Computed values

Formula; Symmetry; System; Method; Result; expt.
tetragonal ErCo4B4 (erbium cobalt boride); P42/nmc; -; DFT (r2SCAN); "cobalt electric field gradient (Vzz) -1.91 ×10²¹ V/m²; Co quadrupolar asymmetry parameter ηQ 0.35; Co quadrupolar coupling magnitude 19.4 MHz; Co NQR frequency ν_NQR (highest line) 4.11 MHz; boron electric field gradient (Vzz) -0.55 ×10²¹ V/m²; B quadrupolar asymmetry parameter ηQ 0.45"; -
L12-ordered Ni3Co; -; -; DFT-LDA; atomic volume 10.1 A^3/atom; -
tetragonal Hf12InAl3 intermetallic; P4/mmm; -; DFT (r2SCAN); "unscreened intraband plasma energy 3.24 eV; lowest of the three principal unscreened plasma energies 3.12 eV; lowest volume plasmon energy Ep 16.80 eV; solar energy absorption of an opaque layer 38 %; T_lum (film thickness 10 nm) 18 %; hyperbolic bandwidth 0.00 eV"; -
triclinic FeTeCl7; P1; -; r2SCAN+U+rVV10; "elastic constant C11 19.1 GPa; elastic constant C12 8.5 GPa; elastic constant C13 7.3 GPa; elastic constant C22 19.6 GPa; elastic constant C23 7.3 GPa; elastic constant C33 20.4 GPa"; -
CsSr2PaS5; Immm; -; r2SCAN+rVV10 shifted to the HSE06 gap; "refractive index in the long-wavelength limit 2.21; optical permittivity ε_opt 4.88; n at 589 nm 2.37; optical anisotropy Δn in the long-wavelength limit 0.090; birefringence at 589 nm 0.101; energy at which direct absorption first reaches 1 per micrometre 2.67 eV"; -
triclinic Mn4Fe3 intermetallic; P1; -; DFT (r2SCAN); "density 7.01 g cm⁻³; decomposition energy (negative if stable) 155 meV/atom; cohesive energy of the solid 3.69 eV/atom; density of states at the Fermi energy 0.68 per eV per atom"; -
rhombohedral NaTiSe2 (sodium titanium selenide); R-3m; -; DFT (r2SCAN); highest spin moment in any atom-centred sphere 0.85 μB; -
trigonal TlAgBiBr6 (thallium silver bismuth bromide); P-31c; -; r2SCAN+rVV10; "plasma frequency 1.44 eV; rms electron group velocity at EF 1.96 ×10⁵ m/s; electrical resistivity times electron MFP 51.1 ×10⁻¹⁶ Ω m²; minimum plasma frequency 1.36 eV; largest principal value of ωp 1.57 eV; resistivity scaling figure of merit ρλ for the best axis 44.6 ×10⁻¹⁶ Ω m²"; -
tetragonal HfAlN (hafnium aluminum nitride); P4/nmm; -; hybrid DFT (HSE06); calculated electronic band gap 0.00 eV; -
monoclinic Cd2HgZnS3Se; Pm; -; CAM-B3LYP+SOC; enthalpy of mixing ΔH_mix from the Pm end members Cd3ZnS3Se and Hg3ZnS3Se 1.532 meV/atom; -
hexagonal SrRh6GeAs3; P-6m2; -; DFT (r2SCAN); "intensity reflection coefficient at 450 nm 54 %; intensity reflection coefficient at 550 nm 51 %; intensity reflection coefficient at 633 nm 52 %; intensity reflection coefficient at 650 nm 53 %"; -
rhombohedral Co3Cu2AgIn2 intermetallic; R3m; -; DFT (r2SCAN); atomic volume 14.6 A^3/atom; -
rhombohedral CdAl4As4S; R3m; -; hybrid DFT (HSE06); calculated electronic band gap 0.00 eV; -
hexagonal La2Ga3Si (lanthanum gallium silicide); P-6m2; -; DFT (r2SCAN); "n(La 5d) per atom summed over filled states 2.1; normalized first moment of the occupied La 5d projected density of states about EF -1.86 eV; n(La 4f) per atom summed over filled states 0.1; normalized first moment of the occupied La 4f projected density of states about EF -1.63 eV; n(Ga 4s) per atom summed over filled states 1.0; normalized first moment of the occupied Ga 4s projected density of states about EF -6.92 eV"; -
rhombohedral Sn3(PO4)F3; R3; -; DFT (r2SCAN); "main Raman peak position 96 cm-1; area % of the strongest Raman peak 18; Raman scattering efficiency of the most intense mode 89 ×10⁻⁹ per cm per sr; sum of the scattering efficiencies of all Raman lines 490 ×10⁻⁹ per cm per sr; average electronic dielectric constant 3.38"; -
orthorhombic TiWRhAl3 intermetallic; Amm2; -; DFT (r2SCAN); heat of formation -0.47 eV/atom; -
MoSSe/MoS2 van der Waals heterostructure; -; -; r2SCAN+rVV10 with HSE06 band edges; CBO (MoSSe − MoS2) 0.481 eV; -
triclinic NbS2F2; P-1; neutral vacant F site (site 1 of 2), 30-atom supercell, elemental reference states; r2SCAN+D3(BJ); defect formation energy 5.08 eV; -
Ca(SH)Cl; C2/m; -; r2SCAN+rVV10; "hole mass along the b-axis 0.83 m_e; m* of holes at 13° from the c-axis 28 m_e"; -
gupeiite (Fe3Si); -; ↑↓↑↓ spin stacking of (110) planes; DFT (r2SCAN); magnetization M 0.00 μB/atom; Fe3Si (DO3, Fm-3m): saturation moment per atom = 1.2 μB (extrapolated to 0 K)
tetragonal Sr2Pt3AuGe4 (strontium platinum gold germanide); P-4m2; -; DFT (r2SCAN); "interband ε2 at 3 eV 6.5; interband ε2 at 5 eV 6.8"; -
CuNiF4; P21/c; -; r2SCAN+U and HSE06; "optical permittivity ε_opt 2.50; ionic dielectric constant 2.87; refractive index (RI) 1.58; birefringence 0.043; below-bandgap Fresnel reflectance 0.051; electronic dipole polarizability 5.35 Å³ per formula unit"; -
TiNb6Pt; Amm2; -; DFT (r2SCAN); "elastic constant C44 35.1 GPa; elastic constant C55 55.7 GPa; elastic constant C66 67.1 GPa"; -
tetragonal MgHgSe2 (magnesium mercury selenide); I-42d; -; DFT (PBEsol); lowest Γ-point phonon frequency excluding acoustic modes (imaginary reported as negative) 28.06 cm-1; -